formula	symmetry	system	functional	remark	result
YScCu2Sn2	P3m1	-	r2SCAN meta-GGA	-	interband ε2 (3 eV) 12; interband ε2 (5 eV) 11
Pd6AgBi2	C2/m	-	r2SCAN meta-GGA	-	absorption of a small sphere in water (400 to 700 nm) 18 μm²/μm³; absorption of a small sphere in water (700 to 1350 nm) 5.3 μm²/μm³
CaLuZn4	F-43m	-	PET-OMat-S (machine-learned potential)	-	lowest optical phonon at the zone centre (negative if imaginary) 95.91 cm⁻¹
Na5NpS5	C2/m	-	r2SCAN meta-GGA	-	energy above hull 46 meV/atom; cohesive energy 3.66 eV/atom; density 3.18 g/cm³; formation energy with spin-orbit coupling -1.443 eV/atom
Rh4Pd6CdSi5	Pm	(10-1) surface	DFT (PBEsol)	-	surface energy 1.73 J/m²
amorphous Si64Ge31P5 oxide	-	-	r2SCAN+rVV10	a learned potential made the glass; the cells have voids; this method failed its lab check; its conductivities tend to be low	Allen-Feldman thermal conductivity (100 K) 0.423 W/(m K); Allen-Feldman thermal conductivity (150 K) 0.555 W/(m K); Allen-Feldman thermal conductivity (200 K) 0.639 W/(m K); Allen-Feldman thermal conductivity (250 K) 0.698 W/(m K); Allen-Feldman thermal conductivity (400 K) 0.802 W/(m K); Allen-Feldman thermal conductivity (500 K) 0.840 W/(m K)
BaMgCu	P-6m2	-	HSE06 hybrid DFT	-	volume 31.8 Å³ per atom
NiPdPt2	P4/mmm	-	r2SCAN+SOC	-	orbital moments (spins along a, Pt) 0.101 μB